{"compound": "V2Re", "space_group": "No. 139", "system": "(105) surface", "method": "DFT (LDA)", "work function [eV]": 4.57}
{"compound": "HoCd3", "space_group": "No. 63", "method": "DFT (r2SCAN)", "average Bader charge of Ho [e]": 1.44, "average Bader charge of Cd [e]": -0.48}
{"compound": "CaPd7Sb2", "space_group": "I4/mmm", "method": "DFT (r2SCAN)", "ε″ (interband, 0.5 eV)": 38, "ε″ (interband, 0.75 eV)": 50, "ε″ (interband, 1 eV)": 35, "ε″ (interband, 1.25 eV)": 23, "ε″ (interband, 1.5 eV)": 19, "ε″ (interband, 2 eV)": 18}
{"compound": "La2Pt5Ge", "space_group": "Cm", "method": "DFT (r2SCAN)", "density of electronic states at ε_F [per eV per atom]": 0.40}
{"compound": "Ni5Al", "space_group": "No. 65", "method": "DFT (PBEsol)", "density of states within about 0.2 eV of the Fermi energy [states/eV per atom]": 1.141, "spin polarisation near the Fermi level [%]": -42.38, "max. atomic spin moment m_s [μB]": 0.285}
{"compound": "ordered GeTe0.75Se0.25", "space_group": "No. 160", "method": "HSEsol", "formation enthalpy [eV per atom]": -0.08}
{"compound": "YTaCo4B4", "space_group": "No. 123", "method": "DFT (r2SCAN)", "elastic constant C11 [GPa]": 405, "elastic constant C12 [GPa]": 133, "elastic constant C13 [GPa]": 119, "elastic constant C33 [GPa]": 295, "elastic constant C44 [GPa]": 156, "elastic constant C66 [GPa]": 197}
{"compound": "ordered Al0.75Ga0.25P0.75Sb0.25", "space_group": "No. 38", "method": "hybrid DFT (HSE06)", "Θ_D (elastic) [K]": 433.6}